First-principles data

At the GGA-PBEsol level, RbAu2PS4 in I222 shows a cell volume V of 402.4 Å³, a number of atoms in the cell of 16 and a volume per atom of 25.15 Å³.
According to r²SCAN, rhombohedral In7Au2Sr3 in R-3m, No. 166 has a cell volume V (hexagonal axes, Z = 3) of 961.9 Å³.
At the r2SCAN+U+rVV10 level, Cu2(HCO3)(NO3)3 in P-1 shows a cell volume V (38 atoms) of 412.3 Å³.
At the PET-OMat-S (machine-learned potential) level, trigonal MgCd2S2Te in P3m1, No. 156 shows a cell volume V (Z = 1) of 170.2 Å³.
According to PBE+D3(BJ), orthorhombic AlSb in Cmcm, No. 63 has a cell volume V of 181.4 Å³, a number of atoms in the cell of 8 and a volume per atom of 22.68 Å³.
At the r²SCAN level, orthorhombic Ta5Si11 in C222, No. 21 shows a cell volume V (96 atoms) of 1384 Å³.
At the r2SCAN+D3(BJ) level, monoclinic Si2H2Cl4 in P2_1/c, No. 14 shows a cell volume V (Z = 2) of 368.0 Å³.
At the PBE+U level, tetragonal LaEuB12 in P4/mmm, No. 123 shows a cell volume V of 144.6 Å³, a number of formula units Z of 1 and a volume per atom of 10.33 Å³.